Computed values

When α-GaF₃ (at 300 K) is calculated with r2SCAN, the lattice thermal conductivity κ_L of an individual 100 nm crystallite along the a axis is 7.5 W m⁻¹ K⁻¹, the κ_L ∥ b (within one 100 nm grain) is 7.5 W m⁻¹ K⁻¹ and the grain-interior phonon thermal conductivity parallel to c at 100 nm grain size is 10 W m⁻¹ K⁻¹.
We ran DD-r2SCANH on neutral oxygen at an interstitial site in Al3 Ga2 In3 P8 (Pm, #6) (32-atom cell) and found that its calculated largest energy gap near the Fermi level is 2.046 eV and its calculated HOMO-LUMO gap is 2.046 eV.
We ran r2SCAN+rVV10 on C₁₄H₈O₃ (P2₁2₁2, #18) and found that its energy above the convex hull is 233 meV atom⁻¹, its cohesion energy is 5.58 eV atom⁻¹ and its density ρ is 1.59 g/cm³.
We ran r2SCAN on cubic GdCu₅ and found that its largest magnetic moment from the spin density integrated over an atomic sphere is 7.07 Bohr magnetons.